At the DFT-r2SCAN level, tetragonal sodium iron sulfide (NaFeS$_2$) in I$\bar{4}$2d, #122 shows a K$_0$ of 38 GPa.
According to DFT-r2SCAN, orthorhombic intermetallic La$_2$Ni$_2$Ag in Cmmm, #65 has a K$_0$ of 64 GPa.
At the r²SCAN+rVV10 level, LiSr4AsTe2Se in P63/mmc shows a K$_0$ of 41 GPa.
According to DFT-r2SCAN, Ru4Al3Si in P4/mmm has a K$_0$ of 236 GPa.
At the r²SCAN+rVV10 level, La7TeI12 in R-3 shows a K$_0$ of 22 GPa.
At the DFT-r2SCAN level, Y2Au2GeSi in P3m1 shows a K$_0$ of 98 GPa.
According to DFT-r2SCAN, tetragonal intermetallic ZrPt$_5$Ga in P4/mmm, #123 has a K$_0$ of 212 GPa.
According to DFT-r2SCAN, tetragonal intermetallic MnZnSn$_4$ in I4/mcm, #140 has a K$_0$ of 54 GPa.